crystal; symmetry; method; magnetic moment [μB/formula unit]
blossite (Cu2V2O7); -; r²SCAN; 0.00
RuIrSe4; P2/m, #10; r2SCAN+rVV10; 0.00
Co3Ni; P6_3/mmc, #194; GGA-PBEsol; 5.49
CoIr4Al5; R-3m, #166; r²SCAN; 0.00